crystal; symmetry; theory; theoretical direct band gap [eV]; theoretical band gap with SOC [eV]; theoretical smallest direct gap including spin–orbit coupling (SOC) [eV]
InHfSbO6; P-31c, no. 163; hybrid DFT (HSE06); 3.97; 3.98; 3.98